{"formula": "BaSrZn4O6", "sg": "C2/m", "xc": "rigid-ion Morse (force field)", "cell volume [Å³]": 301.0, "number of formula units Z": 2}
{"formula": "Sb2STe2", "sg": "C2/m", "xc": "r²SCAN+D3(BJ)", "cell volume [Å³]": 656.8, "number of formula units Z": 4, "volume per atom [Å³]": 32.84}